First-principles data

[DFT (r2SCAN)] Ho3ScO6 (R-3, No. 148), at 300 K: 50% quantile of the κL-weighted phonon frequency distribution = 55 cm⁻¹, 90% quantile of the κL-weighted phonon frequency distribution = 105 cm⁻¹
[DFT (r2SCAN)] Ag2CdGeS4 (Pmn2_1, No. 31), at 300 K: 50% quantile of the κL-weighted phonon frequency distribution = 23 cm⁻¹, 90% quantile of the κL-weighted phonon frequency distribution = 83 cm⁻¹
[DFT (r2SCAN)] CoIn3 (P42/mnm), at 600 K: 50% quantile of the κL-weighted phonon frequency distribution = 37 cm⁻¹, 90% quantile of the κL-weighted phonon frequency distribution = 138 cm⁻¹
[DFT (r2SCAN)] YAgO2 (P6_3/mmc, No. 194), at 300 K: 50% quantile of the κL-weighted phonon frequency distribution = 55 cm⁻¹, 90% quantile of the κL-weighted phonon frequency distribution = 172 cm⁻¹
[DFT (r2SCAN)] Hf3GeO8 (P-43m, No. 215), at 600 K: 50% quantile of the κL-weighted phonon frequency distribution = 64 cm⁻¹, 90% quantile of the κL-weighted phonon frequency distribution = 313 cm⁻¹
[DFT (r2SCAN)] Cu2Al2SeS3 (C2, No. 5), at 600 K: 50% quantile of the κL-weighted phonon frequency distribution = 35 cm⁻¹, 90% quantile of the κL-weighted phonon frequency distribution = 65 cm⁻¹
[DFT (r2SCAN)] KLi6BiO6 (R-3m, No. 166), at 600 K: 50% quantile of the κL-weighted phonon frequency distribution = 63 cm⁻¹, 90% quantile of the κL-weighted phonon frequency distribution = 344 cm⁻¹
[DFT (r2SCAN)] Li2VO2(PO4) (Pna2_1, No. 33), at 300 K: 50% quantile of the κL-weighted phonon frequency distribution = 70 cm⁻¹, 90% quantile of the κL-weighted phonon frequency distribution = 150 cm⁻¹
[DFT (r2SCAN)] AlCr5S8 (F-43m, No. 216), at 300 K: 50% quantile of the κL-weighted phonon frequency distribution = 58 cm⁻¹, 90% quantile of the κL-weighted phonon frequency distribution = 138 cm⁻¹